First-principles data

With r2SCAN+rVV10, we obtain for tetragonal Ba2Hg (space group I4/mmm) an E_f of -0.44 eV per atom.
With DFT-r2SCAN, we obtain for monoclinic Sn3C4 (space group C2/m) an E_f of 0.96 eV per atom.
With BLYP, we obtain for BaIrO3 (space group Pm-3m) an E_f of -1.57 eV per atom.
With DFT-HSE06, we obtain for hexagonal LiBaP (space group P63/mmc) an E_f of -1.05 eV per atom.
Calculations on Nb2Te2Se (space group P21/m) with DFT-r2SCAN yield an E_f of -0.67 eV per atom.
Calculations on orthorhombic HgMg3STe3 (space group Amm2) with DFT-r2SCAN yield an E_f of -0.89 eV per atom.
Calculations on orthorhombic Y3Pd3CdIn2 (space group Amm2) with DFT-r2SCAN yield an E_f of -0.86 eV per atom.
Calculations on orthorhombic Ba4P2O (space group Cmce) with DFT-r2SCAN yield an E_f of -1.69 eV per atom.
With DFT-r2SCAN, we obtain for monoclinic Mg2AsH (space group P21/m) an E_f of -0.53 eV per atom.
Calculations on Fr3(SO4)2 (space group C2/m) with DFT-r2SCAN yield an E_f of -1.77 eV per atom.
With r2SCAN+U, we obtain for monoclinic TlCuPO4 (space group C2/c) an E_f of -1.79 eV per atom.
Calculations on monoclinic Tl2NbBr2Cl4 (space group C2/m) with r2SCAN+rVV10 yield an E_f of -1.34 eV per atom.